crystal; symmetry; case; functional; result
Na(110) in contact with V-terminated V₂AlC(0001); -; -; r2SCAN+rVV10; "work of separation 1.47 J/m^2; W_adh (upper limit 2 × metal surface energy) 0.526 J/m^2; Young contact angle θY 0 deg; interfacial spacing d 2.79 Å"
Cu₂CdSn₀.₃₃₃Ge₀.₆₆₇Se₄; I-42m; substitutionally disordered alloy; r²SCAN; "average Sn–Se nearest-neighbor distance 2.57 Å; average Ge–Se nearest-neighbor distance 2.41 Å"
O12 Pa1 Rb2 Te3; R-3m; -; r²SCAN; density of states at the Fermi level with spin-orbit coupling 0.08 per eV per atom
Ba1 F6 Mg1 V1; P-31c; -; r2SCAN+U; "energy above the hull (EAH) 30 meV per atom; crystal density 3.86 g/cm^3"